{"compound": "Rb2ZrSe3", "space_group": "Cmcm", "method": "HSE06", "calculated VBM–CBM gap [eV]": 2.06}
{"compound": "SiAsS", "space_group": "P1̄, No. 2", "method": "r2SCAN+D3(BJ)", "calculated VBM–CBM gap [eV]": 1.50}
{"compound": "Au2Al2SeTe3", "space_group": "P3m1", "method": "HSE06", "calculated VBM–CBM gap [eV]": 0.00}
{"compound": "CaV₀.₇₅Zr₀.₂₅O₃", "space_group": "Pnma, No. 62", "system": "random solid solution", "method": "HSE06", "calculated VBM–CBM gap [eV]": 1.96}
{"compound": "VHf2WC4", "space_group": "Pmmm", "method": "rev-vdW-DF2", "calculated VBM–CBM gap [eV]": 0.00}
{"compound": "tolbachite (copper(II) chloride)", "method": "LDA", "calculated VBM–CBM gap [eV]": 0.00}
{"compound": "K2B4O5(OH)4·H2O", "space_group": "P-1", "method": "HSE06", "calculated VBM–CBM gap [eV]": 7.10}
{"compound": "Sc2MnNi2Sn", "space_group": "P-3m1", "system": "on the lattice of Sc2MnRu2Sn", "method": "r²SCAN", "calculated VBM–CBM gap [eV]": 0.00}
{"compound": "lead sesquioxide (Pb₂O₃)", "space_group": "P2₁/c, No. 14", "method": "r²SCAN", "calculated VBM–CBM gap [eV]": 1.41}
{"compound": "SnZrHfSe₆", "space_group": "R3, No. 146", "method": "PBEsol", "calculated VBM–CBM gap [eV]": 0.00}
{"compound": "Bi₆InMg₈", "space_group": "R3̄, No. 148", "method": "r2SCAN+rVV10", "calculated VBM–CBM gap [eV]": 0.00}
{"compound": "Mg₆GeO₈", "space_group": "Fm3̄m, No. 225", "system": "+1.6% biaxial strain in the (001) plane", "method": "r2SCAN+rVV10", "calculated VBM–CBM gap [eV]": 4.96}
{"compound": "TiS2", "space_group": "I4/m", "method": "HSE06", "calculated VBM–CBM gap [eV]": 0.99, "measured": "TiS2 (C6, P-3m1): optical gap 0.7 eV (298 K, Ti1+xS2, x near 0)"}
{"compound": "CuSrBa", "space_group": "I4mm, No. 107", "method": "r²SCAN", "calculated VBM–CBM gap [eV]": 0.00}
{"compound": "rhombohedral bismuth ferrite", "space_group": "R3c, No. 161", "system": "-1.5% uniaxial strain along [0001], other dimensions held", "method": "DD-PBE0", "calculated VBM–CBM gap [eV]": 1.98}
{"compound": "copper(I) oxide (Cu₂O)", "space_group": "Pn3̄m, No. 224", "system": "+2% biaxial strain in the (110) plane", "method": "PBE0", "calculated VBM–CBM gap [eV]": 2.72, "measured": "unstrained Cu2O (cuprite, Pn-3m): band gap 2.1 eV"}
{"compound": "NbCrCa₂O₆(010) surface", "space_group": "P2₁/c, No. 14", "system": "8.2 Å film", "method": "HSE06", "remark": "not the ground state", "calculated VBM–CBM gap [eV]": 2.92}
{"compound": "HgLiCsSe₂", "space_group": "I4̄m2, No. 119", "method": "r2SCAN0", "calculated VBM–CBM gap [eV]": 2.60}
{"compound": "silver thiogallate (AgGaS₂)", "space_group": "I4/mcm, No. 140", "method": "HSE06", "calculated VBM–CBM gap [eV]": 0.98, "measured": "AgGaS2 (I-42d): band gap 2.73 eV (direct)"}
{"compound": "Zn₃BaCs₂F₁₂", "space_group": "R3̄m, No. 166", "method": "HSE06", "calculated VBM–CBM gap [eV]": 0.00}
{"compound": "ordered Sr₂.₅Ca₀.₅SiO₅", "space_group": "P4cc, No. 103", "method": "HSE06", "calculated VBM–CBM gap [eV]": 5.28}
{"compound": "Cd₃BeS₂Te₂(112̄0) surface", "space_group": "R3m, No. 160", "system": "4.2 Å film", "method": "HSE12", "calculated VBM–CBM gap [eV]": 3.46}
{"compound": "SnHf₂O₆", "space_group": "P4₂/mnm, No. 136", "method": "DD-r2SCANH with spin-orbit coupling", "calculated VBM–CBM gap [eV]": 5.74}
{"compound": "Hf₃CeO₈", "space_group": "P1, No. 1", "method": "HSE06", "calculated VBM–CBM gap [eV]": 3.67}